Calculated properties

* B2 IrAl [Pm-3m, cubic]: r²SCAN resistivity at 300 K 3.3 μΩ cm
* La1 Ni2 P2 [I4/mmm, tetragonal]: r²SCAN density 6.60 g/cm³, energy above competing phases 14 meV/atom, cohesive energy 5.06 eV/atom, states at Fermi level 0.61 per eV per atom
* Ac1 Ba1 Fe1 Mn1 O6 [F-43m, cubic]: r²SCAN formation energy -2.69 eV per atom
* Au1 Co1 Fe1 Pd1 [Pmmm, orthorhombic]: PBEsol volume 13.7 Å³ per atom
* Mg2 Mn1 Mo1 O6 [R3, rhombohedral]: r²SCAN formation energy -2.42 eV per atom
* Si4 Ta3 Zr2 [P21/c, monoclinic]: r²SCAN density 9.37 g/cm³, energy above competing phases -68 meV/atom, cohesive energy 6.86 eV/atom, states at Fermi level 0.30 per eV per atom
* Ba1 Na1 O4 P1 [I-4, tetragonal]: PBE density 3.76 g/cm³, cohesive energy 5.24 eV/atom [expt.: Ba1 Na1 O4 P1 (phase not stated): density 4.27 g/cm³ (Eu-doped)]
* Eu1 Ir2 P2 [P4/nmm, tetragonal]: r²SCAN density 12.04 g/cm³, energy above competing phases 86 meV/atom, cohesive energy 5.64 eV/atom, states at Fermi level 0.45 per eV per atom